Computed values

optB88-vdW gives ordered NiGe0.25Si0.75 [Pm, No. 6] a conventional cell volume of 102.0 Å³, a number of atoms in the cell of 8 and a volume per atom of 12.75 Å³.

PBE+D3(BJ) predicts that WVN2Se2 [P4/mmm, No. 123] has a conventional cell volume of 84.22 Å³, a number of atoms in the cell of 6 and a volume per atom of 14.04 Å³.

HSE06 gives Pd2TaP2 [P-3m1, No. 164] a conventional cell volume (5 atoms) of 77.95 Å³ and a volume per atom of 15.59 Å³.

MACE-MPA-0 (machine-learned potential) predicts that Cd2CaNa2Te4 [C2/m, No. 12] has a conventional cell volume (18 atoms) of 603.5 Å³.